r2SCAN predicts that LiRu₂Os₃B₉ in P-62m has a net moment of 0.00 μB/atom.